Simulation summary

1. TiN: r²SCAN cell volume V (8 atoms) 76.21 Å³, volume per atom 9.527 Å³
2. Au<sub>2</sub>InSn<sub>2</sub>Sb in P-4m2, No. 115: GGA-PBEsol cell volume V (Z = 1) 148.5 Å³, volume per atom 24.75 Å³
3. MgCoCu<sub>2</sub>B in P4/mmm, No. 123: GGA-PBEsol cell volume V (5 atoms) 58.65 Å³
4. KNa2BiCl6 in R3: HSEsol cell volume V (hexagonal axes) 851.4 Å³, number of formula units Z 3
5. PtCoNi<sub>6</sub> in R-3m, No. 166: SevenNet-l3i5 (machine-learned potential) cell volume V (hexagonal axes, Z = 3) 274.8 Å³, volume per atom 11.45 Å³
6. Si<sub>5</sub>C in P3m1, No. 156: r²SCAN cell volume V 100.6 Å³, number of formula units Z 1
7. CdHgZnS3 in P3m1: GGA-PBE cell volume V 147.2 Å³, number of atoms in the cell 6, volume per atom 24.53 Å³
8. CuGaBr4 in P2/m: r²SCAN+D3(BJ) cell volume V 148.0 Å³, number of atoms in the cell 6
9. GeSc<sub>2</sub>Te<sub>4</sub> in I-4m2, No. 119: GGA-PBEsol cell volume V 391.5 Å³, number of formula units Z 2
10. Hf<sub>4</sub>Ta<sub>2</sub>O<sub>13</sub> in P-1, No. 2: HSE06 cell volume V (38 atoms) 402.0 Å³
11. Nb<sub>3</sub>Si<sub>5</sub>C<sub>8</sub> in P3m1, No. 156: PET-OMat-S (machine-learned potential) cell volume V (16 atoms) 191.8 Å³
12. Ca2Fe2Pb2C in C2/m: PET-OMAD-S (machine-learned potential) cell volume V (14 atoms) 275.0 Å³